Crystal & Symmetry & Theory & Remark & ΔH_mix from the Fm-3m end members Ca and Li [meV per atom] \\
\hline
Ca1 Li3 & Pm-3m & DFT-r2SCAN & doubtful: it includes the strain energy of another functional's geometry & 58.39 \\